Computed values

YInTe3 (space group R3m) / DFT-HSE06 / theoretical E<sub>g</sub>: 1.15 eV
YBCO (Ba2YCu3O7) / revPBE+D3 / longitudinal sound speed c<sub>l</sub>: 5.52 km/s / shear sound velocity: 3.03 km/s / Debye temperature T<sub>D</sub>: 420 K; vs measured: longitudinal speed of sound = 4.2 km/s (ceramic, 300 K), transverse speed of sound = 2.6 km/s (ceramic, 300 K), Debye temperature = 430 K (calorimetric, low-temperature limit; optimal oxygen content, O7-δ)
La3Ir3O11 (space group Pn-3), Ir and La on each other's sites, charge: 0 / DFT-r2SCAN / formation energy of a pair of neighbouring anti-site defects: 4.61 eV
chromium tungsten antimonide Cr<sub>3</sub>WSb<sub>8</sub> (space group P422), -3.6% biaxial strain parallel to (110) / r2SCAN+rVV10 / volume per atom: 20.4 Å^3/atom
(ZnO)<sub>0.58</sub>(SnO<sub>2</sub>)<sub>0.31</sub>(MgO)<sub>0.11</sub> glass / r2SCAN+rVV10 (remark: a learned potential made the glass) / harmonic specific heat at 100 K: 0.203 J g⁻¹ K⁻¹ / harmonic specific heat at 150 K: 0.296 J g⁻¹ K⁻¹ / harmonic specific heat at 200 K: 0.368 J g⁻¹ K⁻¹ / harmonic specific heat at 250 K: 0.421 J g⁻¹ K⁻¹ / harmonic specific heat at 300 K: 0.458 J g⁻¹ K⁻¹ / harmonic specific heat at 400 K: 0.505 J g⁻¹ K⁻¹
Ca<sub>3</sub>SbP (space group C2/m) / r2SCAN+rVV10 / average Bader charge of Ca: 1.38 e / average Bader charge of Sb: -2.08 e / average Bader charge of P: -2.07 e
silver mercury iodide Ag<sub>2</sub>HgI<sub>4</sub> (space group P-42m) / r2SCAN+rVV10 / electron effective mass: 0.28 m_e
strontium lanthanum cobalt nitride SrLaCo<sub>2</sub>N<sub>2</sub> (space group P-4m2), lattice parameters set to SrLaRh<sub>2</sub>N<sub>2</sub> values / DFT-PBEsol / net magnetization: 0.12 μ_B/atom
BiFeO4 (space group Cmmm) / DFT-HSE06 / theoretical direct gap E<sub>g</sub>^dir: 1.26 eV / theoretical band gap in the presence of spin-orbit coupling: 1.29 eV
Sn<sub>4</sub>SbAsSe<sub>2</sub> (space group P2/m) / r2SCAN+rVV10 / volume per atom: 26.1 Å^3/atom
LaAl2 (space group P6/mmm) / DFT-r2SCAN / mean La Bader volume: 25.2 Å^3 / mean Al Bader volume: 26.0 Å^3
Ni<sub>4</sub>CuAl<sub>5</sub> intermetallic (space group P4/mmm) / DFT-r2SCAN / ħω_p (intraband, unscreened): 6.46 eV / smallest principal value of unscreened ħω_p: 5.81 eV / lowest plasmon energy ħω_pl: 17.78 eV / solar absorptivity of the opaque material: 37 % / visible light transmission (VLT) through a 10 nm film: 26 % / hyperbolic bandwidth: 0.00 eV
Ba<sub>8</sub>PN<sub>3</sub>Br<sub>4</sub> (space group R-3m) / r2SCAN+rVV10 / VB1–VB2 splitting: 0.00 eV
TcSO<sub>6</sub>F (space group P2<sub>1</sub>/c) / r2SCAN+rVV10 / elastic tensor component C<sub>11</sub>: 25.6 GPa / elastic tensor component C<sub>12</sub>: 6.1 GPa / elastic tensor component C<sub>13</sub>: 6.8 GPa / elastic tensor component C<sub>22</sub>: 27.8 GPa / elastic tensor component C<sub>23</sub>: 12.0 GPa / elastic tensor component C<sub>33</sub>: 43.4 GPa
barium chromium plutonium oxide Ba<sub>2</sub>CrPuO<sub>6</sub> (space group Fm-3m) / r2SCAN+U / formation energy from the elements: -3.07 eV atom⁻¹
Ag7Sb (space group Fm-3m) / DFT-r2SCAN / Ag–Ag nearest-neighbor distance: 2.96 Å / nearest-neighbour Ag–Sb distance: 2.96 Å